{"formula": "orthorhombic Co2MoTiSi2", "sg": "No. 31", "case": "(120) surface plane", "xc": "r2SCAN", "remark": "on (120), next to Co, Mo, Si and Ti", "dissociative adsorption barrier of gas-phase N2 (r2SCAN) [eV]": 0.10, "r2SCAN N2* dissociation barrier [eV]": 1.21, "energy of the N2 dissociation transition state with the r2SCAN functional [eV]": 0.10, "final-state energy for N2 dissociation onto adjacent sites (r2SCAN) [eV]": -1.36}